Simulation summary

r2SCAN run on Cd4Te2SeS (I-42m) finished: total magnetic moment = 0.00 μB per formula unit
r2SCAN run on Re6RuOs (P-3m1) finished: total magnetic moment = 0.00 μB per formula unit